{"formula": "tetragonal SrPd4Si2", "sg": "P42/mnm", "xc": "PBEsol", "volume of the unit cell [Å³]": 231.8, "number of atoms in the cell": 14, "volume per atom [Å³]": 16.55}
{"formula": "In6P3AsSb2", "sg": "P3m1", "xc": "PBEsol", "volume of the conventional unit cell (12 atoms) [Å³]": 345.5, "volume per atom [Å³]": 28.80}
{"formula": "orthorhombic In2GaAs3", "sg": "Imm2", "xc": "r2SCAN", "unit cell volume [Å³]": 317.6, "number of atoms in the cell": 12}
{"formula": "NaLiFe2F7", "sg": "Imma", "xc": "PBE+U", "unit cell volume (44 atoms) [Å³]": 570.2}
{"formula": "tetragonal HfNb2Mo3", "sg": "P4/mmm", "xc": "r2SCAN", "unit-cell volume (6 atoms) [Å³]": 103.0}
{"formula": "trigonal Ir2Si3", "sg": "P-3m1", "xc": "r2SCAN", "unit cell volume (5 atoms) [Å³]": 72.38, "volume per atom [Å³]": 14.48}
{"formula": "Rb3Mg2NpS6", "sg": "C2/m", "xc": "r2SCAN+rVV10", "unit-cell volume [Å³]": 595.7, "number of atoms in the cell": 24, "volume per atom [Å³]": 24.82}
{"formula": "monoclinic La8Cu7O19", "sg": "C2/c", "xc": "r2SCAN+U", "volume of the conventional unit cell (136 atoms) [Å³]": 1778, "volume per atom [Å³]": 13.07}
{"formula": "monoclinic AlB2N3", "sg": "C2/m", "xc": "rev-vdW-DF2", "unit cell volume (24 atoms) [Å³]": 248.6}
{"formula": "monoclinic HfPt2S5Te", "sg": "Cm", "xc": "PBE+D3(BJ)", "volume of the conventional unit cell [Å³]": 371.6, "number of formula units Z": 2}
{"formula": "orthorhombic SiAs2", "sg": "Pbam", "xc": "r2SCAN+rVV10", "unit cell volume [Å³]": 558.5, "number of formula units Z": 8}
{"formula": "trigonal NaBa4C12H8", "sg": "P3m1", "xc": "r2SCAN+rVV10", "unit cell volume [Å³]": 333.8, "number of atoms in the cell": 25, "volume per atom [Å³]": 13.35}
{"formula": "monoclinic Sr4Pt", "sg": "P2/m", "xc": "r2SCAN", "unit cell volume [Å³]": 231.4, "number of atoms in the cell": 5}
{"formula": "tetragonal SrAl4", "sg": "I4/mmm", "xc": "PET-OMat-S (machine-learned potential)", "unit-cell volume (Z = 2) [Å³]": 223.3}
{"formula": "trigonal Al3NiPt", "sg": "P3m1", "xc": "MACE-MPA-0 (machine-learned potential)", "unit cell volume [Å³]": 75.55, "number of atoms in the cell": 5}
{"formula": "rhombohedral Zr3B4C", "sg": "R-3m", "xc": "r2SCAN", "unit cell volume (hexagonal axes, Z = 3) [Å³]": 264.0}
{"formula": "Ga2Al4N3Sb3", "sg": "P3m1", "xc": "r2SCAN+rVV10", "cell volume V (Z = 1) [Å³]": 210.2}
{"formula": "SrNb2O6", "sg": "C2/m", "xc": "r2SCAN", "cell volume (Z = 2) [Å³]": 265.3}
{"formula": "triclinic C13H6Se12", "sg": "P-1", "xc": "rVV10", "unit cell volume (Z = 2) [Å³]": 1056, "volume per atom [Å³]": 17.03}
{"formula": "MgLaAlPb2", "sg": "P3m1", "xc": "PET-OMat-S (machine-learned potential)", "unit-cell volume (Z = 1) [Å³]": 148.5, "volume per atom [Å³]": 29.71}
{"formula": "tetragonal LaRh2B2N", "sg": "I4/mmm", "xc": "r2SCAN-L", "unit-cell volume [Å³]": 152.7, "number of formula units Z": 2, "volume per atom [Å³]": 12.72}
{"formula": "orthorhombic Li3NiFeSc3O8", "sg": "C222", "xc": "r2SCAN+U", "unit cell volume [Å³]": 315.5, "number of atoms in the cell": 32}
{"formula": "tetragonal CrWSb4", "sg": "I422", "xc": "HSE06", "cell volume V [Å³]": 250.6, "number of formula units Z": 2}
{"formula": "orthorhombic CaPbSb2O7", "sg": "Imma", "xc": "r2SCAN", "cell volume V (Z = 4) [Å³]": 583.9}
{"formula": "K2NiBr4", "sg": "I4/mmm", "xc": "LDA", "remark": "doubtful", "volume of the unit cell [Å³]": 372.3, "number of formula units Z": 2}
{"formula": "monoclinic CoAs2", "xc": "PET-OMat-S (machine-learned potential)", "unit cell volume [Å³]": 188.0, "number of formula units Z": 4}
{"formula": "monoclinic Ga3AlO3", "sg": "C2/m", "xc": "r2SCAN", "volume of the conventional unit cell (Z = 4) [Å³]": 351.4}
{"formula": "monoclinic LiHSe", "sg": "Cc", "xc": "PET-OMAD-S (machine-learned potential)", "unit cell volume [Å³]": 209.0, "number of formula units Z": 4, "volume per atom [Å³]": 17.41}
{"formula": "tetragonal Zr3Pd4P2As2", "sg": "I-42m", "xc": "PBEsol", "volume of the unit cell (Z = 2) [Å³]": 423.1}
{"formula": "monoclinic Ca2LaSbO6", "sg": "P21/c", "xc": "MACE-MPA-0 (machine-learned potential)", "volume of the conventional unit cell [Å³]": 287.8, "number of formula units Z": 2, "volume per atom [Å³]": 14.39}
{"formula": "CsLuSeBr2", "sg": "Pnma", "xc": "r2SCAN+rVV10", "unit cell volume [Å³]": 657.0, "number of atoms in the cell": 20}
{"formula": "rhombohedral AlGaSnI6", "sg": "R3", "xc": "PET-OMat-S+D3(BJ) (machine-learned potential)", "unit cell volume (hexagonal axes, Z = 3) [Å³]": 1070}